Computed values

* BaWO4 in I41/amd: r2SCAN volume of the conventional unit cell (Z = 4) 463.0 Å³
* Fe5Ni in C2/m: EAM (force field) (remark: not the ground state) cell volume V 133.9 Å³, number of atoms in the cell 12
* KTiF2Cl2 in P4/mmm: SevenNet-0 (machine-learned potential) unit cell volume 129.8 Å³, number of atoms in the cell 6
* HfFeIr2Co2Ga2 in P-4m2: PBEsol unit cell volume 106.7 Å³, number of formula units Z 1